Computed values

compound, symmetry, system, observed, functional, result
rhombohedral TlBiZn₂Cl₈, "R3̄, No. 148", -, -, r²SCAN+rVV10, average electron effective mass 1.30 mₑ
monoclinic LiAgCdSnSe₄, "Pc, No. 7", -, -, r²SCAN, formation energy from the elements -0.68 eV per atom
monoclinic Rb₂S₂O₃·H₂O, "C2/m, No. 12", -, -, r²SCAN shifted to the HSE06 gap, zero-frequency electronic refractive index 1.66; electronic contribution to the dielectric constant 2.77; real part of the complex refractive index at 589 nm 1.69; Δn (long-wavelength limit) 0.109; birefringence value (Δn) at λ = 589 nm 0.121; Abbe coefficient 41
stibnite antimony trisulfide, "Pnma, No. 62", geometry optimized at the r²SCAN+rVV10 level, "smallest direct gap = 1.72 eV (single crystal, direct, optical absorption)", HSE, theoretical E_g^dir 1.97 eV
Sr3LaMnCrO8, Amm2, -, -, r²SCAN, average spin moment per Mn atom including induced moments 2.89 μB; average spin moment per Cr atom including induced moments 2.9 μB
hexagonal Mg₃Pd₂PtZn₃, "P6̄2m, No. 189", -, -, r²SCAN, electronic density of states N(E_F) with SO coupling 0.35 per eV per atom
triclinic Yb₂Cu₃(TeO₃)₄Cl₄, "P1̄, No. 2", -, -, HSE, theoretical E_g (1L) 3.44 eV
rhombohedral AcAgTeSe, "R3̄m, No. 166", -, -, r²SCAN+rVV10, in-plane electron effective mass m*_ab 0.26 mₑ; electron effective mass along c 1.1 mₑ
cubic TiIrZnAl, "F4̄3m, No. 216", -, -, r²SCAN, DOS effective mass m_d* of the conduction band 2.8 mₑ; 300 K effective density of conduction-band states N_C 1.1e+20 per cm³; spacing of the two lowest CBs 0.34 eV; hole effective mass m_p* 0.82 mₑ; m_dh* 3.9 mₑ; N_V (300 K) 1.9e+20 per cm³
tetragonal Ga₂SbP, "P4̄m2, No. 115", -, -, HSE, alloy formation enthalpy from the F4̄3m parent compounds GaP and GaSb 77.61 meV/atom
monoclinic LiY₂AgS₄, "P2/m, No. 10", -, -, r²SCAN shifted to the HSE06 gap, zero-frequency electronic refractive index 2.41; electronic contribution to the dielectric constant 5.82; real part of the complex refractive index at 589 nm 2.54; Δn (long-wavelength limit) 0.086; birefringence value (Δn) at λ = 589 nm 0.111; Abbe coefficient 14
CaHfN2, R-3m, (10-14) surface, -, RPBE, DFT (RPBE) adsorption energy for N* 1.39 eV